Calculated properties

## Mo₃Au₂Si₆ (Immm)
r2SCAN results
volume of the conventional unit cell: 323.0 Å³
number of formula units Z: 2

## BaSr2O3 (C2/m)
HSE06 results
volume of the conventional unit cell (Z = 4): 442.4 Å³

## SiSn (F-43m)
r2SCAN results
volume of the conventional unit cell: 217.9 Å³
number of atoms in the cell: 8

## Sc₆PdGa₅ (Cmmm)
r2SCAN results
volume of the conventional unit cell (24 atoms): 446.2 Å³

## CsLiMgH₄ (Cm)
r2SCAN results
volume of the conventional unit cell (Z = 8): 850.6 Å³

## HfTi₃O₈ (I4̄2m)
PBEsol results
volume of the conventional unit cell: 241.7 Å³
number of formula units Z: 2

## ScF₃ (scandium fluoride) (Pm3̄m)
PBE results
volume of the conventional unit cell: 67.41 Å³
number of atoms in the cell: 4
volume per atom: 16.85 Å³

## Rb₂HgF₄ (I4/mmm)
r2SCAN+rVV10 results
volume of the conventional unit cell (Z = 2): 282.4 Å³

## Cd₅(SH)S₄Cl (Pmn2₁)
HSE06+D3 results
volume of the conventional unit cell: 542.6 Å³
number of atoms in the cell: 24

## MnTe (manganese telluride) (Fm3̄m)
rVV10 results
remark: not the ground state
volume of the conventional unit cell: 193.7 Å³
number of atoms in the cell: 8
volume per atom: 24.22 Å³

## NbTiGe₂ (Cmmm)
PBE results
volume of the conventional unit cell: 132.9 Å³
number of formula units Z: 2
volume per atom: 16.61 Å³

## SnTaS₂ (P6̄m2)
r2SCAN results
volume of the conventional unit cell: 84.00 Å³
number of formula units Z: 1

## delafossite YCuO2 (R-3m)
WC results
volume of the conventional unit cell (hexagonal axes, Z = 3): 181.3 Å³

## PbSn4S5 (R-3m)
SCAN+rVV10 results
volume of the conventional unit cell (hexagonal axes): 739.3 Å³
number of formula units Z: 3
volume per atom: 24.64 Å³

## FeO (iron(II) oxide) (P1̄)
r2SCAN+U+rVV10 results
volume of the conventional unit cell: 244.1 Å³
number of atoms in the cell: 24

## LiInGeF6 (P312)
HSE06 results
volume of the conventional unit cell (9 atoms): 141.1 Å³

## B1 gallium nitride
GFN1-xTB (tight binding) results
volume of the conventional unit cell (8 atoms): 88.04 Å³

## Zr₂Se₃ (R3̄)
PBEsol results
volume of the conventional unit cell (hexagonal axes): 680.1 Å³
number of formula units Z: 6

## V₅Au (Cmmm)
PBEsol results
volume of the conventional unit cell (12 atoms): 162.5 Å³

## 2H-WSSe (P63mc)
GFN1-xTB (tight binding) results
volume of the conventional unit cell (Z = 2): 106.6 Å³

## Cd₄SnS₄Te (R3m)
PBEsol results
volume of the conventional unit cell (hexagonal axes): 654.4 Å³
number of atoms in the cell: 30

## scheelite-type hafnium germanate
r2SCANh results
volume of the conventional unit cell: 246.2 Å³
number of atoms in the cell: 24

## Mg2GeSiN4 (I-4)
r2SCAN+D3(BJ)-ATM results
volume of the conventional unit cell: 176.6 Å³
number of formula units Z: 2

## SnMg₃O₄ (R3̄m)
PBEsol results
volume of the conventional unit cell (hexagonal axes): 260.4 Å³
number of formula units Z: 3